Simulation summary

| compound | space group | theory | remark | result |
|---|---|---|---|---|
| sulvanite Cu3NbSe4 | P-43m | PBEsol | - | volume of the conventional unit cell 175.1 Å³; number of formula units Z 1; volume per atom 21.89 Å³ |
| InC2 | P21/c | r2SCAN+rVV10 | - | volume of the conventional unit cell (72 atoms) 1053 Å³ |
| In4AlGa3P6As2 | Pm | GFN1-xTB (tight binding) | - | unit cell volume (16 atoms) 388.8 Å³ |
| NiFe2SiO6 | P-1 | HSE06 | - | conventional cell volume (20 atoms) 209.2 Å³ |
| Ga5PAs3Sb | R3m | GFN1-xTB (tight binding) | - | unit cell volume (hexagonal axes) 740.2 Å³; number of formula units Z 3 |
| RbU2O6 | Pmc21 | r²SCAN | - | conventional cell volume 319.0 Å³; number of atoms in the cell 18 |
| PbB2ZrS6 | R-3 | PBEsol | - | unit cell volume (hexagonal axes, Z = 3) 646.9 Å³ |
| In4PAs3 | C2/m | PET-OMat-S (machine-learned potential) | - | cell volume 369.9 Å³; number of formula units Z 2; volume per atom 23.12 Å³ |
| RbBeNbO4 | I-4 | HSE06 | - | conventional cell volume 247.8 Å³; number of atoms in the cell 14; volume per atom 17.70 Å³ |
| Ag2Pd7Sn3 | P3m1 | MACE-MPA-0 (machine-learned potential) | - | cell volume V (Z = 1) 205.5 Å³ |
| NiBe4Al | F-43m | r²SCAN | - | cell volume V 216.0 Å³; number of atoms in the cell 24 |
| CaTiCl5 | C2/c | PBEsol | - | cell volume V (Z = 4) 728.4 Å³ |
| YGaN2 | R-3m | PBEsol | - | unit cell volume (hexagonal axes, Z = 3) 141.6 Å³ |
| gamma-CuI | F-43m | r2SCAN-L | - | unit-cell volume (8 atoms) 221.5 Å³; volume per atom 27.69 Å³ |
| PdAu2 | Cmcm | r²SCAN | - | cell volume 199.2 Å³; number of formula units Z 4 |
| Ba2CaMgZn2Se6 | C2/m | PET-OMat-S (machine-learned potential) | - | unit cell volume (Z = 2) 654.7 Å³ |
| CaAu2Ge2 | I4/mmm | LDA | - | conventional cell volume 196.3 Å³; number of formula units Z 2 |
| Al2MoSe4 | P-1 | r2SCAN+rVV10 | - | unit cell volume 968.5 Å³; number of atoms in the cell 42 |
| In3Al2P3As2 | R3m | MS0 | - | unit cell volume (hexagonal axes, 30 atoms) 741.4 Å³ |
| YCuZrS4 | Imma | r²SCAN | - | volume of the unit cell 608.2 Å³; number of atoms in the cell 28; volume per atom 21.72 Å³ |
| A15 Mo3Ga | - | PBEsol | - | unit cell volume (8 atoms) 118.7 Å³; volume per atom 14.84 Å³ |
| Ba3NAs | Pm-3m | PBEsol | - | unit cell volume (5 atoms) 152.7 Å³ |
| Ag12Ir11SbS24 | P-3m1 | r2SCANh | - | volume of the unit cell 956.2 Å³; number of formula units Z 1 |
| Ir5Ni2Ge4 | P3m1 | PBEsol | - | volume of the unit cell (11 atoms) 157.3 Å³; volume per atom 14.30 Å³ |
| C24H24I2S2Si2 | P-1 | r2SCAN+rVV10 | - | unit-cell volume 619.4 Å³; number of atoms in the cell 54 |
| RbCoFe2Cl8 | P-1 | r2SCAN+U+rVV10 | - | conventional cell volume (12 atoms) 314.5 Å³; volume per atom 26.21 Å³ |
| Mg2SnO4 | Pbam | PBEsol | - | conventional cell volume 156.2 Å³; number of atoms in the cell 14 |
| BaSrZr2O6 | I-42m | PBE | doubtful | conventional cell volume (20 atoms) 292.9 Å³; volume per atom 14.65 Å³ |
| ScIn2AlN4 | C2/m | PBEsol | - | cell volume V 178.9 Å³; number of atoms in the cell 16 |
| Nb2V5BeSiB4 | P4/mcc | r²SCAN | - | unit cell volume 573.6 Å³; number of formula units Z 4 |
| CuOsF7 | Imma | r²SCAN | - | cell volume 543.6 Å³; number of atoms in the cell 36 |
| YSc3Al3N7 | I4mm | MACE-MPA-0 (machine-learned potential) | - | cell volume (28 atoms) 307.8 Å³ |